First-principles data

* CdAg2SiTe4 (No. 121): HSE06 mean electron effective mass 0.11 electron masses
* ordered Ge2Te0.5Se0.5S2 (No. 1): PBEsol mean electron effective mass 0.82 electron masses
* RuZnAgF6 (No. 163): r2SCAN mean electron effective mass 12.00 electron masses
* Nb2Cd2O7 (No. 46): r2SCAN mean electron effective mass 0.39 electron masses
* AuScBaTe3 (No. 11): r2SCAN mean electron effective mass 0.45 electron masses
* UCdPb2O8 (No. 65): r2SCAN mean electron effective mass 1.70 electron masses
* Na2SiP2 (Ibam): PBEsol mean electron effective mass 0.61 electron masses
* C5H10N10O2 (No. 2), at 2 GPa: r2SCAN+D3(BJ)-ATM (remark: doubtful) mean electron effective mass 4.78 electron masses